{"formula": "Cd4TeSe3", "sg": "Pm-3m", "xc": "AM05", "calculated energy band gap [eV]": 0.00}
{"formula": "AgAuSe4Sn", "sg": "Imma", "xc": "r2SCAN+rVV10", "Sn 5p PDOS per atom integrated over occupied states": 2.0, "Se 4p PDOS per atom integrated over occupied states": 4.5, "occupied Se 4p band centre relative to EF [eV]": -3.41}
{"formula": "Br4EuSr", "sg": "P2/m", "xc": "r2SCAN+rVV10 shifted to the HSE06 gap", "direct absorption onset at α = 1 μm⁻¹ [eV]": 3.58, "calculated absorption onset energy minus bandgap [eV]": 0.13, "direct absorption onset at α = 10 μm⁻¹ [eV]": 7.55, "coefficient of direct absorption for 589 nm light [per μm]": 0.00, "theoretical maximum power conversion efficiency of a 0.5 μm thick solar cell from direct absorption [%]": 1.0}
{"formula": "PtRuTa2", "sg": "C2/m", "xc": "r2SCAN", "mean Ta Bader volume [Å³]": 13.4, "mean Ru Bader volume [Å³]": 17.6, "mean Pt Bader volume [Å³]": 19.8}
{"formula": "CaO4Pu", "sg": "R-3m", "xc": "r2SCAN+U", "Pu 6d PDOS per atom integrated over occupied states": 1.5, "band center ε_6d − E_VBM of occupied Pu states [eV]": -4.12, "Pu 5f PDOS per atom integrated over occupied states": 4.7, "band center ε_5f − E_VBM of occupied Pu states [eV]": -2.24, "O 2p PDOS per atom integrated over occupied states": 4.7, "band center ε_2p − E_VBM of occupied O states [eV]": -2.90}
{"formula": "CGaV2 MAX phase", "case": "point defect Cu_Ga, 1 in every 8 substituted", "xc": "r2SCAN", "lattice parameter a [Å]": 2.910, "c lattice constant [Å]": 12.81, "mean dopant-site bond length (CN = 12) [Å]": 2.802, "change in average atomic volume [%]": -0.298}
{"formula": "3C-SiC", "sg": "F-43m", "case": "+1.5% biaxial strain in the (110) plane, other dimensions held", "xc": "HSE06", "calculated minimum direct band gap [eV]": 5.528, "experiment": "unstrained SiC (3C, F-43m): smallest direct gap = 5.8 eV (X5v-X1c critical point transition, assigned with band calculation, reflectivity)"}
{"formula": "zinc-blende Si0.5Ge0.5", "case": "As_Si–Vac_Ge complex, modeled as an ordered alloy", "xc": "r2SCAN", "remark": "As_Si–v_Ge(-1) can rearrange into a lower defect; As_Si–v_Ge(-2) can rearrange into a lower defect", "(-/2-) defect level above the top of the valence band [eV]": 0.79}
{"formula": "GeScSe5Sr2", "sg": "Cmc21", "xc": "r2SCAN+rVV10", "elastic tensor component C44 [GPa]": 21.4, "elastic tensor component C55 [GPa]": 31.3, "elastic tensor component C66 [GPa]": 29.1}
{"formula": "Ca2Po3Sr", "sg": "Immm", "xc": "r2SCAN+rVV10", "DOS effective mass md* of the conduction band [m_0]": 0.90, "CB effective density of states at room temperature [cm^-3]": 2.1e+19, "energy distance from the lowest conduction band to the next [eV]": 0.42, "hole eff. mass [m_0]": 0.55, "mdh* [m_0]": 0.85, "VB effective density of states at room temperature [cm^-3]": 2e+19}
{"formula": "Al3Co4Fe", "sg": "Im-3m", "xc": "r2SCAN", "density ρ [g/cm^3]": 6.85, "energy above the convex hull of competing phases [meV per atom]": 36, "crystal binding energy relative to isolated atoms [eV per atom]": 4.72, "density of states at the Fermi level [per eV per atom]": 0.37}
{"formula": "Cu3Sn4", "sg": "R-3m", "xc": "r2SCAN", "mean Cu Bader volume [Å³]": 15.1, "mean Sn Bader volume [Å³]": 23.8}